Simulation summary

Within r2SCAN meta-GGA, GaLa2SbO7 [Imma, No. 74] is found to have a C44 of 76.9 GPa, a C55 of 88.5 GPa and a C66 of 73.4 GPa.

Within r2SCAN meta-GGA, IrRh5Hf4 [C2/m, No. 12] is found to have a C11 of 309 GPa, a C12 of 161 GPa, a C13 of 146 GPa, a C22 of 301 GPa, a C23 of 183 GPa and a C33 of 324 GPa.